First-principles data

Formula, Symmetry, Method, Cell volume (Z = 1) [Å³], Volume per atom [Å³]
hexagonal Mg₅Pd₃, P6̄2m, DFT (r2SCAN), 137.3, 17.16